We ran r²SCAN on tetragonal SnCuAs2 in I-42d and found that its centre of gravity of the occupied As 4s states with respect to the Fermi energy is -10.85 eV, its per-atom electron population of the occupied As(4p) states is 3.7 and its centre of gravity of the occupied As 4p states with respect to the Fermi energy is -2.91 eV.
When monoclinic PtCeSr2O6 in C2/m is calculated with HSE06, the computed direct band gap is 3.32 eV, the computed band-gap energy (incl. SOC) is 3.04 eV and the computed spin-orbit-corrected direct band-gap energy is 3.10 eV.
When the 193Ir Mössbauer spectrum of Sc3ZrIr in C2/m is calculated with r²SCAN, the isomer shift at Ir nuclei with respect to a metallic Ir absorber is 1.83 mm/s.
We ran r²SCAN on orthorhombic perovskite copper(II) selenite and found that its N_V (300 K) is 2.4e+20 cm⁻³, its valence-band separation E_v1 − E_v2 within the VBM spin channel is 0.00 eV and its depth of the opposite-spin valence-band top below the VBM is 0.19 eV.
We ran LDA on tetragonal Pt3Hf5 in P-4m2 (+1% uniaxial deformation along [001]) and found that its average volume per atom is 17.8 Å³/atom.
We ran r2SCAN+rVV10 on a-SiAlZrOx (Si:Al:Zr = 54:28:18) (remark: a learned potential made the glass) and found that its material density is 2.909 g/cm^3, its Young's modulus is 75.472 GPa, its mean coordination of the cations is 4.387, its avg. bond length is 1.775 Å and its E_form is -3.121 eV per atom.
We ran LAK on tetragonal ZnNa2Ge2Se6 in I4/mcm and found that its E_form is -0.72 eV per atom.
We ran r²SCAN on monoclinic ordered Mg0.9375Zn0.0625Nb2O6 in C2 and found that its E_form is -2.97 eV per atom.
When trigonal MnAg2Cs3Cl8 in P-3m1 is calculated with r2SCAN+U+rVV10, the transport spin polarization is 100 %.
We ran r²SCAN on the 119Sn Mössbauer effect in hexagonal Sn2Ni3Ca in P6_3/mmc and found that its Sn IS vs. CaSnO3 or SnO2 is 1.74 mm/s, its Mössbauer quadrupole splitting of tin is -0.35 mm/s, its Sn-site V_zz is 4.23 ×10²¹ V/m² and its η_Q(Sn) is 0.00.
When Au2AsPSe8 in C2 is calculated with HSE06, the computed bandgap is 1.08 eV.
When vacancy-mediated Zn self-diffusion in brannerite-type zinc metavanadate in C2/m (ion charge: 2, path: the easiest) is calculated with r2SCAN on a learned potential's paths, the E_mig is 0.70 eV.
We ran r2SCAN+rVV10 on cubic NiScLiGe(210) in F-43m (nonmagnetic calculation) and found that its surface energy γ is 1.64 J/m^2.
We ran r2SCAN+U on monoclinic WCaF5 in C2/c and found that its net magnetization is 0.00 Bohr magnetons per atom.
We ran r2SCAN + spin-orbit coupling on free carriers (electrons) in double perovskite tricalcium tungstate and found that its peak relaxation-time-normalized power factor at 300 K with S at least 100 μV K⁻¹ in absolute value is 9.3 ×10¹⁰ W/(m K² s).
We ran r2SCAN+U on monoclinic SrMn3B4O12 in C2 and found that its magnetic ordering (Curie) temperature is 110 K, its T_MFA is 364 K, its Weiss temperature is 310 K, its width of the magnon spectrum is 120 meV, its spin wave stiffness parameter D_sw is 53 meV Å² and its exchange stiffness constant is 1.2 pJ/m.
When monoclinic MoO8P2 in C2/m is calculated with r2SCAN+rVV10 shifted to the HSE06 gap, the refractive index extrapolated to infinite wavelength is 1.98, the high-frequency dielectric constant is 3.93, the n at 589 nm is 2.07, the long-wavelength birefringence is 0.123, the 589 nm birefringence is 0.169 and the threshold energy for direct absorption of 1 per micrometer is 3.19 eV.
We ran r²SCAN on rhombohedral Ir (iridium) in R-3m and found that its first-neighbor distance r(Ir–Ir) is 2.52 Å.
We ran GGA-PBEsol on monoclinic Al4Pt3CoNb4 in Pm (-1.6% uniaxial deformation along [010]) and found that its DOS within ~0.4 eV of E_F is 0.610 states/eV per atom, its E(ε) − E(0) is 0.919 meV per atom and its uniaxial stress (tension positive) is -1.208 GPa.
When double perovskite cesium sodium lanthanum chloride is calculated with r2SCAN + spin-orbit coupling, the magnitude of the valence-band spin splitting is 0.00 meV, the valence-band spin-splitting coefficient α is 0.00 eV Å, the energy separation of the spin-split conduction bands is 0.00 meV and the coefficient α of the linear-in-k spin splitting in the conduction band is 0.00 eV Å.
We ran r²SCAN on cubic IrFe4Ti in F-43m and found that its site-projected magnetic moment of Ti is -0.81 μB, its site-projected magnetic moment of Fe is 2.70 μB and its site-projected magnetic moment of Ir is 0.80 μB.
When rhombohedral Ni6Ca2SiC in R-3m is calculated with GGA-PBEsol, the E_form is -0.34 eV per atom.
When Si substituting for C (next to 3 Mo and 3 Ta) in trigonal MoTa3C2 in P3m1 (1 in every 8 substituted) is calculated with r²SCAN, the lattice constant a is 3.144 Å, the c-axis lattice parameter is 9.779 Å, the avg. dopant–NN distance (6 neighbors) is 2.328 Å and the relative change in volume per atom is 3.379 %.
When Cs2NaIF6 in P-1 is calculated with r²SCAN, the energy above the convex hull is 50 meV per atom, the cohesive energy per atom is 3.25 eV per atom, the D_calc is 4.31 g/cm^3 and the E_form (SOC) is -2.354 eV per atom.
We ran r2SCAN+D3(BJ) on monoclinic ordered Hf0.25Zr0.25Ti0.5Se0.5Te1.5 in Pm (superlattice with 1/1 periodicity) and found that its average distance from Zr to its 6 nearest neighbors is 2.842 Å and its average distance from Hf to its 6 nearest neighbors is 2.819 Å.
When tetragonal GaInMgO4(001) in P4_122 is calculated with r²SCAN (remark: may be polar), the surface energy γ is 2.11 J/m^2.
We ran GGA-PBEsol on orthorhombic Ga2Co3Ni3 in Pmmm (+2.4% equibiaxial strain in (001)) and found that its lattice constant a is 3.543 Å, its b-axis length is 3.699 Å, its c-axis lattice parameter is 6.841 Å, its D_calc is 9.118 g/cm^3, its mean distance to the closest neighbouring atom is 2.452 Å and its minimum first-shell distance around Ga is 2.454 Å.
When orthorhombic PtRu3Mo2W2 in Cmm2 is calculated with HISS+SOC, the computed bandgap is 0.00 eV.
We ran r²SCAN on Sr3ZnRhO6 in R-3c and found that its volume-normalised absorption cross-section of a small spherical particle in water over 400–700 nm is 2.4 μm²/μm³ and its volume-normalised absorption cross-section of a small spherical particle in water over 700–1350 nm is 3.0 μm²/μm³.
When C11H20AuClN2 in C2/c is calculated with r2SCAN+rVV10, the m_e* is 14.00 m0.
When hole-type charge carriers in monoclinic HfSrF6 in P2_1/c is calculated with r2SCAN + spin-orbit coupling (remark: The holes are so heavy that they may hop rather than move in bands, which the calculation assumes), the maximum power factor divided by relaxation time at 300 K is 0.79 ×10¹⁰ W/(m K² s) and the maximum power factor divided by relaxation time at 600 K is 1.4 ×10¹⁰ W/(m K² s).
We ran r2SCAN+rVV10 on monoclinic PaSc2Na3Te6 in C2/m and found that its E_form is -1.28 eV per atom.